Simulation summary

r²SCAN gives Ag3NaO2 [Ibam] (remark: without LO-TO splitting) a highest zone-center phonon of 502 cm⁻¹.